Simulation summary

According to r2SCAN, LiRuZn2 (Fm-3m) has a total spin moment per formula unit of 0.00 μB.